{"formula": "melt-quenched amorphous SiBOxNy (Si:B = 78:22, O:N = 64:36)", "xc": "r2SCAN+rVV10", "remark": "a learned potential made the glass", "S_vib(300 K) [k_B per atom]": 1.43, "ZPE [meV/atom]": 113}
{"formula": "melt-quenched amorphous Ge–Se–S (30 at.% Ge, 30 at.% Se and 40 at.% S)", "xc": "r2SCAN+rVV10", "remark": "a learned potential made the glass", "S_vib(300 K) [k_B per atom]": 4.13, "ZPE [meV/atom]": 37.2}
{"formula": "melt-quenched amorphous Y0.71Si0.29O1.645", "xc": "r2SCAN+rVV10", "remark": "a learned potential made the glass", "S_vib(300 K) [k_B per atom]": 2.30, "ZPE [meV/atom]": 73.6}
{"formula": "amorphous Al78Mg22 oxide", "xc": "r2SCAN+rVV10", "remark": "a learned potential made the glass", "S_vib(300 K) [k_B per atom]": 1.66, "ZPE [meV/atom]": 88.1}
{"formula": "amorphous Ta80Y14Zr6 oxide", "xc": "r2SCAN+rVV10", "remark": "a learned potential made the glass", "S_vib(300 K) [k_B per atom]": 2.45, "ZPE [meV/atom]": 70.8}
{"formula": "melt-quenched amorphous MgSiOxNy (Mg:Si = 50:50, O:N = 60:40)", "xc": "r2SCAN+rVV10", "remark": "a learned potential made the glass", "S_vib(300 K) [k_B per atom]": 1.65, "ZPE [meV/atom]": 93.1}
{"formula": "amorphous Ge45Se39Te16", "xc": "r2SCAN+rVV10", "remark": "a learned potential made the glass", "S_vib(300 K) [k_B per atom]": 5.03, "ZPE [meV/atom]": 25.0}
{"formula": "melt-quenched amorphous Al0.75Y0.25O1.5", "xc": "r2SCAN+rVV10", "remark": "a learned potential made the glass", "S_vib(300 K) [k_B per atom]": 1.83, "ZPE [meV/atom]": 83.3}
{"formula": "melt-quenched amorphous Zr0.6Bi0.4O1.8", "xc": "r2SCAN+rVV10", "remark": "a learned potential made the glass", "S_vib(300 K) [k_B per atom]": 2.72, "ZPE [meV/atom]": 60.5}
{"formula": "amorphous W76Zn24", "xc": "DFT-r2SCAN", "remark": "a learned potential made the glass; some cells are partly ordered", "S_vib(300 K) [k_B per atom]": 4.45, "ZPE [meV/atom]": 26.9}
{"formula": "a-Co0.88B0.12", "xc": "DFT-r2SCAN", "remark": "a learned potential made the glass", "S_vib(300 K) [k_B per atom]": 3.27, "ZPE [meV/atom]": 43.7}
{"formula": "amorphous Fe67B33", "xc": "DFT-r2SCAN", "remark": "a learned potential made the glass", "S_vib(300 K) [k_B per atom]": 2.62, "ZPE [meV/atom]": 57.7}